We ran r²SCAN on hexagonal Sr₂Pd₃In (P6₃/mmc) and found that its wavelength of the reflectance dip is 530 nm and its reflectivity at the dip wavelength is 47 %.
When tetragonal Sc₂MgTiN (P4/mmm) is calculated with r²SCAN, the wavelength of the reflectance dip is 480 nm and the reflectivity at the dip wavelength is 40 %.
We ran r²SCAN on rhombohedral Ni₃Sn₂ (R3̄m) and found that its wavelength of the reflectance dip is 400 nm and its reflectivity at the dip wavelength is 37 %.
When LaAu3Al2 (Cmmm) is calculated with r²SCAN, the wavelength of the reflectance dip is 410 nm and the reflectivity at the dip wavelength is 42 %.
When tetragonal Ba₂TaO₄ (I4/mmm) is calculated with r²SCAN, the wavelength of the reflectance dip is 550 nm and the reflectivity at the dip wavelength is 4 %.
When Mg4IrPdIn2 (P-6m2) is calculated with r²SCAN, the wavelength of the reflectance dip is 720 nm and the reflectivity at the dip wavelength is 56 %.
We ran r²SCAN on La2AgAl7 (P-4m2) and found that its wavelength of the reflectance dip is 470 nm and its reflectivity at the dip wavelength is 57 %.
We ran r²SCAN on tetragonal LaPdGe (I4₁md) and found that its wavelength of the reflectance dip is 520 nm and its reflectivity at the dip wavelength is 37 %.
We ran r²SCAN on cubic ZrRhIrIn (F4̄3m) and found that its wavelength of the reflectance dip is 500 nm and its reflectivity at the dip wavelength is 38 %.
When tetragonal Li₂IrPdN (P4/mmm) is calculated with r²SCAN, the wavelength of the reflectance dip is 700 nm and the reflectivity at the dip wavelength is 50 %.
When YSc3Au4 (R-3m) is calculated with r²SCAN, the wavelength of the reflectance dip is 510 nm and the reflectivity at the dip wavelength is 26 %.
When trigonal SrGaSn (P3m1) is calculated with r²SCAN, the wavelength of the reflectance dip is 500 nm and the reflectivity at the dip wavelength is 36 %.
When CaMgSb2 (Pnma) is calculated with r²SCAN+rVV10, the wavelength of the reflectance dip is 560 nm and the reflectivity at the dip wavelength is 35 %.
When Ag2RuO4 (C2/m) is calculated with r²SCAN, the wavelength of the reflectance dip is 440 nm and the reflectivity at the dip wavelength is 25 %.
We ran r²SCAN on tetragonal CaCu₂Al₂ (I4/mmm) and found that its wavelength of the reflectance dip is 400 nm and its reflectivity at the dip wavelength is 39 %.
We ran r²SCAN on hexagonal Ti₂SiN (P6₃/mmc) and found that its wavelength of the reflectance dip is 670 nm and its reflectivity at the dip wavelength is 49 %.
When YCuP2 (Fmm2) is calculated with r²SCAN, the wavelength of the reflectance dip is 620 nm and the reflectivity at the dip wavelength is 40 %.
When tetragonal Cu₃Te₂ (P4̄2₁m) is calculated with r²SCAN, the wavelength of the reflectance dip is 630 nm and the reflectivity at the dip wavelength is 22 %.
We ran r²SCAN on hexagonal Nb₄AuInC₂ (P6̄m2) and found that its wavelength of the reflectance dip is 560 nm and its reflectivity at the dip wavelength is 46 %.
We ran r²SCAN on tetragonal La₅PdZn₄ (P4/mmm) and found that its wavelength of the reflectance dip is 620 nm and its reflectivity at the dip wavelength is 56 %.
When A15 V₃Rh is calculated with r²SCAN, the wavelength of the reflectance dip is 390 nm and the reflectivity at the dip wavelength is 53 %.
We ran r²SCAN on hexagonal ScMnP (P6̄2m) and found that its wavelength of the reflectance dip is 460 nm and its reflectivity at the dip wavelength is 36 %.
When MgNiSi (Pnma) is calculated with r²SCAN, the wavelength of the reflectance dip is 400 nm and the reflectivity at the dip wavelength is 38 %.
When tetragonal ScPd₂In₄ (P4/mmm) is calculated with r²SCAN, the wavelength of the reflectance dip is 440 nm and the reflectivity at the dip wavelength is 44 %.